First-principles data

Task: estimate the r2SCAN+rVV10 shifted to the HSE06 gap result for TbOI (space group P4/nmm, No. 129).
Answer: refractive index at long wavelengths 2.13, electronic permittivity 4.55, refractive index at 589 nm 2.19, birefringence at long wavelengths 0.120, birefringence at 589 nm 0.135 and Abbe number 27

Q: What does r2SCAN+U shifted to the HSE06 gap give for FeLa4O8 (space group Cmmm, No. 65)?
A: The refractive index at long wavelengths is 2.21, the electronic permittivity is 4.88, the refractive index at 589 nm is 2.29, the birefringence at long wavelengths is 0.031, the birefringence at 589 nm is 0.048 and the Abbe number is 18.

Task: estimate the r2SCAN shifted to the HSE06 gap result for PtRb2F8 (space group C2/m, No. 12).
Answer: refractive index at long wavelengths 1.57, electronic permittivity 2.47, refractive index at 589 nm 1.67, birefringence at long wavelengths 0.141, birefringence at 589 nm 0.246 and onset of direct absorption at 1 per μm 1.66 eV

Q: What does r2SCAN shifted to the HSE06 gap + SOC give for Ba3Bi2O6 (space group I4/mmm)?
A: The refractive index at long wavelengths is 2.45, the electronic permittivity is 6.00, the refractive index at 589 nm is 2.59, the birefringence at long wavelengths is 0.273, the birefringence at 589 nm is 0.296 and the onset of direct absorption at 1 per μm is 1.33 eV.

Q: What does r2SCAN+rVV10 shifted to the HSE06 gap give for C12H12ClN3O5 (space group P-1, No. 2)?
A: The refractive index at long wavelengths is 1.88, the electronic permittivity is 3.55, the refractive index at 589 nm is 2.07, the birefringence at long wavelengths is 0.766, the birefringence at 589 nm is 1.146 and the onset of direct absorption at 1 per μm is 2.83 eV.

Task: estimate the r2SCAN shifted to the HSE06 gap + SOC result for pyrite-type osmium disulfide.
Answer: refractive index at long wavelengths 3.62, electronic permittivity 13.1, refractive index at 589 nm 4.01, onset of direct absorption at 1 per μm 1.30 eV, computed onset above band gap 0.60 eV and onset of direct absorption at 10 per μm 2.80 eV

Task: estimate the r2SCAN+rVV10 shifted to the HSE06 gap result for SrGe5Br12 (space group C2/m).
Answer: refractive index at long wavelengths 2.31, electronic permittivity 5.32, refractive index at 589 nm 2.44, birefringence at long wavelengths 0.084, birefringence at 589 nm 0.101 and Abbe number 13

Q: What does r2SCAN+rVV10 shifted to the HSE06 gap give for GdCeO2Br2 (space group P4mm, No. 99)?
A: The refractive index at long wavelengths is 1.94, the electronic permittivity is 3.76, the refractive index at 589 nm is 1.97, the birefringence at long wavelengths is 0.059, the birefringence at 589 nm is 0.062 and the Abbe number is 50.